formula	space group	method	phonon entropy at 50 K [J/(mol K)]	phonon entropy at 100 K [J/(mol K)]	phonon entropy at 200 K [J/(mol K)]	phonon entropy at 298 K [J/(mol K)]	phonon entropy at 600 K [J/(mol K)]	phonon entropy at 1000 K [J/(mol K)]
silver bismuth indium sulfide AgBiIn₄S₈	R3m	DFT (r2SCAN)	73	182	363	487	722	899